Simulation summary

According to r²SCAN+SOC, p-type transport in AgGeSc [P-62m, No. 189] (remark: The undoped crystal's own electrons and holes change the coefficient by 10 μV/K or more up to 10²⁰ per cm³ at 300 K, up to 10²¹ at 600 K and up to 10²¹ at 900 K, and the second set's often at heavier doping and lower temperature too. Those values, of which some even have their sign reversed, hang on the overlap, and on giving electrons and holes the same relaxation time. r2SCAN can close a real gap. HSE06 gives these bands no gap) has a Seebeck coefficient at 900 K and a carrier concentration of 1e+18 cm⁻³ of 12 μV K⁻¹, a Seebeck coefficient at 900 K and a carrier concentration of 1e+19 cm⁻³ of 12 μV K⁻¹, a Seebeck coefficient at 900 K and a carrier concentration of 1e+20 cm⁻³ of 17 μV K⁻¹ and a Seebeck coefficient at 900 K and a carrier concentration of 1e+21 cm⁻³ of 56 μV K⁻¹.
At the r²SCAN+SOC level, electron transport in C11H9CuIN3O [P-1, No. 2] (remark: The undoped crystal's own electrons and holes change the coefficient by 10 μV/K or more up to 10¹⁸ per cm³ at 900 K, and the second set's often at heavier doping and lower temperature too. Those values hang on the gap, and on giving electrons and holes the same relaxation time. r2SCAN usually makes a gap too narrow. HSE06 gives these bands a gap of 2.62 eV) shows a Seebeck coefficient at 900 K and a carrier concentration of 1e+18 cm⁻³ of -712 μV K⁻¹, a Seebeck coefficient at 900 K and a carrier concentration of 1e+19 cm⁻³ of -528 μV K⁻¹, a Seebeck coefficient at 900 K and a carrier concentration of 1e+20 cm⁻³ of -330 μV K⁻¹ and a Seebeck coefficient at 900 K and a carrier concentration of 1e+21 cm⁻³ of -126 μV K⁻¹.
According to HSE06, electrons in ErAgSn [P63mc] has a Seebeck coefficient at 900 K and a carrier concentration of 1e+18 cm⁻³ of -27 μV K⁻¹, a Seebeck coefficient at 900 K and a carrier concentration of 1e+19 cm⁻³ of -27 μV K⁻¹, a Seebeck coefficient at 900 K and a carrier concentration of 1e+20 cm⁻³ of -28 μV K⁻¹ and a Seebeck coefficient at 900 K and a carrier concentration of 1e+21 cm⁻³ of -32 μV K⁻¹.
According to HSE06+SOC, p-type transport in Ge2N6Sr5 [C2/c, No. 15] has a Seebeck coefficient at 900 K and a carrier concentration of 1e+18 cm⁻³ of 734 μV K⁻¹, a Seebeck coefficient at 900 K and a carrier concentration of 1e+19 cm⁻³ of 536 μV K⁻¹, a Seebeck coefficient at 900 K and a carrier concentration of 1e+20 cm⁻³ of 339 μV K⁻¹ and a Seebeck coefficient at 900 K and a carrier concentration of 1e+21 cm⁻³ of 149 μV K⁻¹.
At the r²SCAN+SOC level, p-type transport in AlGeTe3 [P-31m, No. 162] (remark: The undoped crystal's own electrons and holes change the coefficient by 10 μV/K or more up to 10¹⁸ per cm³ at 900 K, and the second set's often at heavier doping and lower temperature too. Those values hang on the gap, and on giving electrons and holes the same relaxation time. r2SCAN usually makes a gap too narrow. HSE06 gives these bands a gap of 1.39 eV) shows a Seebeck coefficient at 900 K and a carrier concentration of 1e+18 cm⁻³ of 668 μV K⁻¹, a Seebeck coefficient at 900 K and a carrier concentration of 1e+19 cm⁻³ of 513 μV K⁻¹, a Seebeck coefficient at 900 K and a carrier concentration of 1e+20 cm⁻³ of 324 μV K⁻¹ and a Seebeck coefficient at 900 K and a carrier concentration of 1e+21 cm⁻³ of 163 μV K⁻¹.
At the r²SCAN+SOC level, electrons in In2TiO5 [Cmcm] shows a Seebeck coefficient at 900 K and a carrier concentration of 1e+18 cm⁻³ of -703 μV K⁻¹, a Seebeck coefficient at 900 K and a carrier concentration of 1e+19 cm⁻³ of -505 μV K⁻¹, a Seebeck coefficient at 900 K and a carrier concentration of 1e+20 cm⁻³ of -310 μV K⁻¹ and a Seebeck coefficient at 900 K and a carrier concentration of 1e+21 cm⁻³ of -138 μV K⁻¹.
According to r²SCAN+SOC, p-type transport in As2O11Te3 [P-1, No. 2] has a Seebeck coefficient at 900 K and a carrier concentration of 1e+18 cm⁻³ of 774 μV K⁻¹, a Seebeck coefficient at 900 K and a carrier concentration of 1e+19 cm⁻³ of 576 μV K⁻¹, a Seebeck coefficient at 900 K and a carrier concentration of 1e+20 cm⁻³ of 378 μV K⁻¹ and a Seebeck coefficient at 900 K and a carrier concentration of 1e+21 cm⁻³ of 184 μV K⁻¹.
At the r²SCAN+SOC level, electron transport in In2Te3 (indium(III) telluride) [Imm2, No. 44] (remark: The undoped crystal's own electrons and holes change the coefficient by 10 μV/K or more up to 10¹⁹ per cm³ at 900 K, and the second set's often at heavier doping and lower temperature too. Those values hang on the gap, and on giving electrons and holes the same relaxation time. r2SCAN usually makes a gap too narrow. HSE06 gives these bands a gap of 0.86 eV) shows a Seebeck coefficient at 900 K and a carrier concentration of 1e+18 cm⁻³ of -318 μV K⁻¹, a Seebeck coefficient at 900 K and a carrier concentration of 1e+19 cm⁻³ of -365 μV K⁻¹, a Seebeck coefficient at 900 K and a carrier concentration of 1e+20 cm⁻³ of -235 μV K⁻¹ and a Seebeck coefficient at 900 K and a carrier concentration of 1e+21 cm⁻³ of -108 μV K⁻¹.
At the r²SCAN+SOC level, p-type transport in PbC12N4H10Cl2 [P-1, No. 2] shows a Seebeck coefficient at 900 K and a carrier concentration of 1e+18 cm⁻³ of 750 μV K⁻¹, a Seebeck coefficient at 900 K and a carrier concentration of 1e+19 cm⁻³ of 552 μV K⁻¹, a Seebeck coefficient at 900 K and a carrier concentration of 1e+20 cm⁻³ of 353 μV K⁻¹ and a Seebeck coefficient at 900 K and a carrier concentration of 1e+21 cm⁻³ of 147 μV K⁻¹.
At the HSE06+SOC level, electron transport in Ge3Mg2O8 [C2/m, No. 12] shows a Seebeck coefficient at 900 K and a carrier concentration of 1e+18 cm⁻³ of -502 μV K⁻¹, a Seebeck coefficient at 900 K and a carrier concentration of 1e+19 cm⁻³ of -306 μV K⁻¹ and a Seebeck coefficient at 900 K and a carrier concentration of 1e+20 cm⁻³ of -130 μV K⁻¹.
At the r²SCAN+SOC level, holes in Ag2HgSiSe3S [Cm] (remark: The undoped crystal's own electrons and holes change the coefficient by 10 μV/K or more up to 10¹⁸ per cm³ at 600 K and up to 10¹⁹ at 900 K, and the second set's often at heavier doping and lower temperature too. Those values, of which some even have their sign reversed, hang on the gap, and on giving electrons and holes the same relaxation time. r2SCAN usually makes a gap too narrow. HSE06 gives these bands a gap of 1.21 eV) shows a Seebeck coefficient at 900 K and a carrier concentration of 1e+18 cm⁻³ of -84 μV K⁻¹, a Seebeck coefficient at 900 K and a carrier concentration of 1e+19 cm⁻³ of 459 μV K⁻¹, a Seebeck coefficient at 900 K and a carrier concentration of 1e+20 cm⁻³ of 315 μV K⁻¹ and a Seebeck coefficient at 900 K and a carrier concentration of 1e+21 cm⁻³ of 144 μV K⁻¹.
According to r²SCAN+SOC, p-type transport in PRuS [P21/c, No. 14] (remark: The undoped crystal's own electrons and holes change the coefficient by 10 μV/K or more up to 10¹⁸ per cm³ at 600 K and up to 10¹⁹ at 900 K, and the second set's often at heavier doping and lower temperature too. Those values hang on the gap, and on giving electrons and holes the same relaxation time. r2SCAN usually makes a gap too narrow. HSE06 gives these bands a gap of 1.23 eV) has a Seebeck coefficient at 900 K and a carrier concentration of 1e+18 cm⁻³ of 131 μV K⁻¹, a Seebeck coefficient at 900 K and a carrier concentration of 1e+19 cm⁻³ of 376 μV K⁻¹, a Seebeck coefficient at 900 K and a carrier concentration of 1e+20 cm⁻³ of 340 μV K⁻¹ and a Seebeck coefficient at 900 K and a carrier concentration of 1e+21 cm⁻³ of 174 μV K⁻¹.
At the HSE06+SOC level, p-type transport in AgCaP [P-62m, No. 189] shows a Seebeck coefficient at 900 K and a carrier concentration of 1e+18 cm⁻³ of 34 μV K⁻¹, a Seebeck coefficient at 900 K and a carrier concentration of 1e+19 cm⁻³ of 200 μV K⁻¹ and a Seebeck coefficient at 900 K and a carrier concentration of 1e+20 cm⁻³ of 101 μV K⁻¹.
At the HSE06+SOC level, electron transport in SbScSe3 [P21/m, No. 11] shows a Seebeck coefficient at 900 K and a carrier concentration of 1e+18 cm⁻³ of -599 μV K⁻¹, a Seebeck coefficient at 900 K and a carrier concentration of 1e+19 cm⁻³ of -423 μV K⁻¹, a Seebeck coefficient at 900 K and a carrier concentration of 1e+20 cm⁻³ of -229 μV K⁻¹ and a Seebeck coefficient at 900 K and a carrier concentration of 1e+21 cm⁻³ of -90 μV K⁻¹.
According to r²SCAN+SOC, electrons in beta-CdP2 [P43212] has a Seebeck coefficient at 900 K and a carrier concentration of 1e+18 cm⁻³ of -661 μV K⁻¹, a Seebeck coefficient at 900 K and a carrier concentration of 1e+19 cm⁻³ of -464 μV K⁻¹, a Seebeck coefficient at 900 K and a carrier concentration of 1e+20 cm⁻³ of -270 μV K⁻¹ and a Seebeck coefficient at 900 K and a carrier concentration of 1e+21 cm⁻³ of -116 μV K⁻¹.
According to r²SCAN+SOC, electron transport in BaSnZn [P63/mmc, No. 194] (remark: The undoped crystal's own electrons and holes change the coefficient by 10 μV/K or more up to 10²¹ per cm³ at 300 K, up to 10²¹ at 600 K and up to 10²¹ at 900 K, and the second set's often at heavier doping and lower temperature too. Those values hang on the overlap, and on giving electrons and holes the same relaxation time. r2SCAN can close a real gap) has a Seebeck coefficient at 900 K and a carrier concentration of 1e+19 cm⁻³ of -10 μV K⁻¹, a Seebeck coefficient at 900 K and a carrier concentration of 1e+20 cm⁻³ of -14 μV K⁻¹ and a Seebeck coefficient at 900 K and a carrier concentration of 1e+21 cm⁻³ of -42 μV K⁻¹.
At the r²SCAN+SOC level, holes in BiGeTe3 [C2/m] (remark: The undoped crystal's own electrons and holes change the coefficient by 10 μV/K or more up to 10²⁰ per cm³ at 300 K, up to 10²¹ at 600 K and up to 10²¹ at 900 K, and the second set's often at heavier doping and lower temperature too. Those values, of which some even have their sign reversed, hang on the overlap, and on giving electrons and holes the same relaxation time. r2SCAN can close a real gap. HSE06 gives these bands no gap) shows a Seebeck coefficient at 900 K and a carrier concentration of 1e+21 cm⁻³ of 73 μV K⁻¹.
At the HSE06+SOC level, electron transport in Ag2CdGeS4 [I-42m, No. 121] shows a Seebeck coefficient at 900 K and a carrier concentration of 1e+18 cm⁻³ of -427 μV K⁻¹, a Seebeck coefficient at 900 K and a carrier concentration of 1e+19 cm⁻³ of -236 μV K⁻¹ and a Seebeck coefficient at 900 K and a carrier concentration of 1e+20 cm⁻³ of -88 μV K⁻¹.
According to r²SCAN+SOC, electron transport in OSeZn2 [I-42d, No. 122] has a Seebeck coefficient at 900 K and a carrier concentration of 1e+18 cm⁻³ of -386 μV K⁻¹, a Seebeck coefficient at 900 K and a carrier concentration of 1e+19 cm⁻³ of -200 μV K⁻¹ and a Seebeck coefficient at 900 K and a carrier concentration of 1e+20 cm⁻³ of -70 μV K⁻¹.
At the r²SCAN+SOC level, p-type transport in B12BrCs3H12 [R-3m, No. 166] shows a Seebeck coefficient at 900 K and a carrier concentration of 1e+18 cm⁻³ of 783 μV K⁻¹, a Seebeck coefficient at 900 K and a carrier concentration of 1e+19 cm⁻³ of 585 μV K⁻¹, a Seebeck coefficient at 900 K and a carrier concentration of 1e+20 cm⁻³ of 386 μV K⁻¹ and a Seebeck coefficient at 900 K and a carrier concentration of 1e+21 cm⁻³ of 183 μV K⁻¹.
At the HSE06+SOC level, electrons in defect chalcopyrite HgGa2S4 [I-4] shows a Seebeck coefficient at 900 K and a carrier concentration of 1e+18 cm⁻³ of -448 μV K⁻¹, a Seebeck coefficient at 900 K and a carrier concentration of 1e+19 cm⁻³ of -255 μV K⁻¹ and a Seebeck coefficient at 900 K and a carrier concentration of 1e+20 cm⁻³ of -100 μV K⁻¹.
According to HSE06+SOC, holes in ZnSb2F8 [C2/m] has a Seebeck coefficient at 900 K and a carrier concentration of 1e+18 cm⁻³ of 810 μV K⁻¹, a Seebeck coefficient at 900 K and a carrier concentration of 1e+19 cm⁻³ of 611 μV K⁻¹, a Seebeck coefficient at 900 K and a carrier concentration of 1e+20 cm⁻³ of 413 μV K⁻¹ and a Seebeck coefficient at 900 K and a carrier concentration of 1e+21 cm⁻³ of 214 μV K⁻¹.
According to r²SCAN+SOC, electron transport in MgS (magnesium sulfide) [R3m, No. 160] has a Seebeck coefficient at 900 K and a carrier concentration of 1e+18 cm⁻³ of -476 μV K⁻¹, a Seebeck coefficient at 900 K and a carrier concentration of 1e+19 cm⁻³ of -281 μV K⁻¹ and a Seebeck coefficient at 900 K and a carrier concentration of 1e+20 cm⁻³ of -114 μV K⁻¹.
According to HSE06+SOC, electron transport in VOF3 (vanadium(V) oxyfluoride) [P21/c, No. 14] (remark: The electrons are so heavy that they may hop rather than move in bands, which the calculation assumes) has a Seebeck coefficient at 900 K and a carrier concentration of 1e+18 cm⁻³ of -852 μV K⁻¹, a Seebeck coefficient at 900 K and a carrier concentration of 1e+19 cm⁻³ of -653 μV K⁻¹, a Seebeck coefficient at 900 K and a carrier concentration of 1e+20 cm⁻³ of -455 μV K⁻¹ and a Seebeck coefficient at 900 K and a carrier concentration of 1e+21 cm⁻³ of -254 μV K⁻¹.